At the DFT (PBE) level, PtFeMn₂ (P4/mmm, #123) shows a conventional cell volume of 104.3 Å³ and a number of formula units Z of 2.

According to r2SCAN meta-GGA, Ti15Si9C (P63mc) has a unit cell volume of 736.5 Å³ and a number of atoms in the cell of 50.